r2SCAN+SOC run on Tb(HCO2)3 in R3m, No. 160, holes in the valence band finished: thermoelectric power (TEP) at 600 K with doping of 1e+18 per cubic centimetre = 837 μV/K, thermoelectric power (TEP) at 600 K with doping of 1e+19 per cubic centimetre = 639 μV/K, thermoelectric power (TEP) at 600 K with doping of 1e+20 per cubic centimetre = 440 μV/K, thermoelectric power (TEP) at 600 K with doping of 1e+21 per cubic centimetre = 240 μV/K
r2SCAN with HSE06 band edges run on geikielite (MgTiO3) in R-3, Ti on Mg's site (remark: further charges may be stable) finished: emission bandwidth at room temperature for hole capture by a center of charge +1 = 0.59 eV
r2SCAN run on CuInBi in F-43m finished: Re ε_r at 633 nm wavelength = -18, optical dielectric constant (imaginary part, 633 nm) = 19
r2SCAN run on AgZn7 in Fm-3m, No. 225 finished: bulk modulus = 92 GPa
r2SCAN run on Pd8Bi4Se in Pmm2 finished: cell volume per atom = 19 Å^3/atom
r2SCAN+U run on Rb2Pu3ZrO12 in R-3 finished: Pu local moment = 1.92 μ_B
r2SCAN run on Y2TiInN in P4/mmm, No. 123 finished: Y local moment = 0.07 μ_B, Ti local moment = 0.86 μ_B, In local moment = -0.09 μ_B, N local moment = -0.09 μ_B
r2SCAN+rVV10 run on Sn4Bi in R-3m, No. 166 finished: lightness in the CIE L*a*b* color space = 93, a* value = -1, b* coordinate in CIELAB colour space = -1, metric chroma C*_ab = 1
r2SCAN run on Bi4NiS7 in C2/m, No. 12 finished: slope of E_g versus pressure = -46.6 meV/GPa, calculated bandgap volume deformation potential α_V = 1.77 eV, calculated change in the smallest direct energy gap per unit volumetric strain = 1.84 eV, slope of ln(magnetic moment) vs. ln(volume) = 0.13, bulk modulus (K) = 38.1 GPa
r2SCAN run on Ti4Mo2C3P3 in C2/c, No. 15 finished: mean imaginary part of the interband dielectric function from 800 to 2500 nm = 36
r2SCAN+rVV10 run on Ba2InAlSe5 in Cmc21, No. 36, (100) face, outermost layer Ba2InAlSe5, subsurface Ba2InAlSe5, from the bulk band edges finished: surface electron affinity (EA) = 3.4 eV
LDA run on LaAlSeS in Pm, No. 6 finished: bulk modulus = 73 GPa
r2SCAN+rVV10 run on 1L-MoS2 contacted by PdBi2 finished: unrelaxed W_sep = 0.375 J/m^2, equilibrium interlayer distance d_eq = 3.39 angstrom, contact work function = 3.81 eV, vacuum level shift on adding the 2D layer = 0.672 eV
r2SCAN run on Y4CoGa in C2/c finished: ΔH_f = -0.2 eV/atom
r2SCAN+U run on La2MnSnO6 in R-3, No. 148 finished: cell volume per atom = 14 Å^3/atom
PBE0 run on monoclinic HfO2 in P21/c, No. 14, Hf-site Si neighboring Hf-site Y finished: association energy for (Si_Hf-Y_Hf) (q = 0) from Si_Hf (q = +1) + Y_Hf (q = -1) (positive means attraction) = 0.74 eV, association energy for (Si_Hf-Y_Hf) (q = -1) from Si_Hf (q = 0) + Y_Hf (q = -1) (positive means attraction) = 0.44 eV
r2SCAN run on HoBi2O4Br in P4/mmm, No. 123 finished: bulk/shear modulus ratio = 1.77, longitudinal speed of sound = 3.91 km/s, transverse acoustic velocity = 2.22 km/s, mean sound speed = 2.46 km/s, θ_Debye = 284 K, minimum lattice thermal conductivity κ_min = 0.69 W m-1 K-1
r2SCAN run on Ti2Nb4Mo3 in P-3m1, No. 164 finished: maximum ρλ over the transport axes = 8.69 ×10⁻¹⁶ Ω m²
r2SCAN+U shifted to the HSE06 gap run on K2CeNb5O15 in P4/mbm, No. 127 finished: calculated absorption edge offset above E_g = 0.76 eV, direct absorption edge (α = 10 μm⁻¹) = 4.74 eV, optical absorption coefficient for vertical transitions at a wavelength of 589 nm = 0.34 per μm, ideal solar cell efficiency for a 0.5 μm thick absorber with direct absorption only = 8.8 %
PBEsol run on Ni2MnSb in P42/mmc, No. 131 finished: crystal density = 8.836 g/cc, ⟨d_NN⟩ = 2.552 angstrom, unit-cell parameter a = 6.103 angstrom, cell parameter along the c axis = 5.935 angstrom
PBEsol run on Ca3AuN in Pm-3m, No. 221, [001] axis strained uniaxially by +2.4% (remark: without LO-TO splitting) finished: maximum zone-center phonon frequency (no LO-TO splitting) = 342 cm-1
r2SCAN run on β-Si3N4, N-site O neighboring N-site O (remark: the host may rearrange around O_N–O_N(-2); some electrons of O_N–O_N(-3) may be the host's own) finished: (2-/3-) triple acceptor level above the valence band = 4.74 eV
r2SCAN run on ScMnRh2 in Fm-3m, No. 225 finished: ħω_p (intraband, unscreened) = 4.30 eV, lowest plasmon excitation energy = 9.66 eV, −Re(ε)/Im(ε) at a wavelength of 633 nm = 0.21, absorptance averaged over the solar spectrum in the opaque limit = 44 %, visible light transmittance of a 10 nm film = 26 %, mean imaginary part of the interband dielectric function from 800 to 2500 nm = 29
r2SCAN run on AmPd2 in Fd-3m, No. 227 finished: magnitude of m_s(Am) with SOC = 6.31 μ_B, total spin magnetic moment with spin-orbit coupling = 6.75 μB per formula unit